Computed values

[PBE] In2GaAs3 (I-4m2): volume of the unit cell (12 atoms) = 332.9 Å³
[PET-OMAD-S (machine-learned potential)] ZrNF (P21/c): cell volume V (12 atoms) = 149.4 Å³, volume per atom = 12.45 Å³